compound  space group  method  lowest optical phonon at the zone centre (negative if imaginary) [cm⁻¹]
HfAuGa  #216  HSE06 hybrid DFT  157.9
Rb3AsSe4  #217  BEEF-vdW  38.71